- ZrPdAs$_2$ [P4/nmm]: r2SCAN interband ε2 (3 eV) 15, interband ε2 (5 eV) 8.5
- CaPd$_6$Sn [P$\bar{6}$m2]: r2SCAN interband ε2 (0.5 eV) 95, interband ε2 (0.75 eV) 53, interband ε2 (1 eV) 36, interband ε2 (1.25 eV) 32, interband ε2 (1.5 eV) 29, interband ε2 (2 eV) 17
- LiMg3Zn [Cmcm]: r2SCAN interband ε2 (0.5 eV) 54, interband ε2 (0.75 eV) 30, interband ε2 (1 eV) 29, interband ε2 (1.25 eV) 34, interband ε2 (1.5 eV) 47, interband ε2 (2 eV) 33
- LaAl8 [I4/mmm]: r2SCAN interband ε2 (3 eV) 14, interband ε2 (5 eV) 3.8
- MgRhZn [Amm2]: r2SCAN interband ε2 (3 eV) 9.9, interband ε2 (5 eV) 6.9
- Y$_6$BiP$_3$S$_2$ [C2/m]: r2SCAN interband ε2 (0.5 eV) 9.3, interband ε2 (0.75 eV) 3.3, interband ε2 (1 eV) 3.3, interband ε2 (1.25 eV) 2.6, interband ε2 (1.5 eV) 3.2, interband ε2 (2 eV) 4.4
- Ni4Pt [I4/m]: r2SCAN interband ε2 (3 eV) 11, interband ε2 (5 eV) 5.1
- Hf$_2$TcIr [Fm$\bar{3}$m]: r2SCAN interband ε2 (0.5 eV) 32, interband ε2 (0.75 eV) 23, interband ε2 (1 eV) 20, interband ε2 (1.25 eV) 20, interband ε2 (1.5 eV) 20, interband ε2 (2 eV) 27
- Sc$_3$Ti [P6$_3$/mmc]: r2SCAN interband ε2 (3 eV) 11, interband ε2 (5 eV) 4.0
- Sc5Ir4Sn [P4/mmm]: r2SCAN interband ε2 (3 eV) 11, interband ε2 (5 eV) 16
- TiVSb [Pmmn]: r2SCAN interband ε2 (0.5 eV) 41, interband ε2 (0.75 eV) 39, interband ε2 (1 eV) 34, interband ε2 (1.25 eV) 29, interband ε2 (1.5 eV) 27, interband ε2 (2 eV) 22
- CaMgIr [P$\bar{6}$2m]: r2SCAN interband ε2 (0.5 eV) 49, interband ε2 (0.75 eV) 43, interband ε2 (1 eV) 24, interband ε2 (1.25 eV) 31, interband ε2 (1.5 eV) 31, interband ε2 (2 eV) 15
- V$_6$CS$_2$ [C2/m]: r2SCAN interband ε2 (0.5 eV) 113, interband ε2 (0.75 eV) 62, interband ε2 (1 eV) 45, interband ε2 (1.25 eV) 37, interband ε2 (1.5 eV) 34, interband ε2 (2 eV) 28
- AgAu4Ga2 [C2/m]: r2SCAN interband ε2 (3 eV) 9.2, interband ε2 (5 eV) 4.9
- ScMg2Zr2 [I4/mmm]: r2SCAN interband ε2 (0.5 eV) 55, interband ε2 (0.75 eV) 45, interband ε2 (1 eV) 41, interband ε2 (1.25 eV) 33, interband ε2 (1.5 eV) 29, interband ε2 (2 eV) 24
- Y$_2$PdCu$_3$ [Fmmm]: r2SCAN interband ε2 (0.5 eV) 52, interband ε2 (0.75 eV) 49, interband ε2 (1 eV) 45, interband ε2 (1.25 eV) 27, interband ε2 (1.5 eV) 19, interband ε2 (2 eV) 8.1
- BaIrP [P2$_1$3]: r2SCAN interband ε2 (0.5 eV) 21, interband ε2 (0.75 eV) 18, interband ε2 (1 eV) 19, interband ε2 (1.25 eV) 21, interband ε2 (1.5 eV) 15, interband ε2 (2 eV) 10
- Mg$_7$Ga$_3$ [C2/m]: r2SCAN interband ε2 (3 eV) 8.5, interband ε2 (5 eV) 1.5
- MgNiIn2 [Cmcm]: r2SCAN interband ε2 (3 eV) 15, interband ε2 (5 eV) 5.0
- CuPtPSe$_2$ [Cmc2$_1$]: r2SCAN interband ε2 (3 eV) 12, interband ε2 (5 eV) 7.2
- Ba$_2$Au$_4$GaSi$_3$ [P$\bar{4}$m2]: r2SCAN interband ε2 (3 eV) 9.0, interband ε2 (5 eV) 6.3
- AgAu$_6$ [P4/mmm]: r2SCAN interband ε2 (0.5 eV) 131, interband ε2 (0.75 eV) 61, interband ε2 (1 eV) 50, interband ε2 (1.25 eV) 23, interband ε2 (1.5 eV) 14, interband ε2 (2 eV) 7.1
- Y$_2$ScGaO [P4/mmm]: r2SCAN interband ε2 (0.5 eV) 1.4, interband ε2 (0.75 eV) 9.0, interband ε2 (1 eV) 19, interband ε2 (1.25 eV) 23, interband ε2 (1.5 eV) 25, interband ε2 (2 eV) 25
- Y$_6$CuZn$_5$ [Cmmm]: r2SCAN interband ε2 (0.5 eV) 24, interband ε2 (0.75 eV) 15, interband ε2 (1 eV) 15, interband ε2 (1.25 eV) 16, interband ε2 (1.5 eV) 17, interband ε2 (2 eV) 16